DFT results

At the r2SCAN level, antimony-121 Mössbauer spectra of Ca₂Pd₃Sb₂ in C2/m shows a Sb IS vs. InSb of 1.14 mm/s, an eQV_zz(Sb) of 6.30 mm/s, a main component Vzz of the EFG tensor at Sb of -14.4 ×10²¹ V/m² and a quadrupole asymmetry parameter for antimony of 0.85.

At the r2SCAN level, antimony-121 Mössbauer spectra of CSbY₃ in P4/mbm shows a Sb IS vs. InSb of 1.81 mm/s, an eQV_zz(Sb) of -3.81 mm/s, a main component Vzz of the EFG tensor at Sb of 8.69 ×10²¹ V/m² and a quadrupole asymmetry parameter for antimony of 0.17.

According to r2SCAN, the 121Sb Mössbauer spectrum of SrIr2SnSb in P4/nmm has a Sb IS vs. InSb of 2.32 mm/s, an eQV_zz(Sb) of 3.55 mm/s, a main component Vzz of the EFG tensor at Sb of -8.11 ×10²¹ V/m² and a quadrupole asymmetry parameter for antimony of 0.00.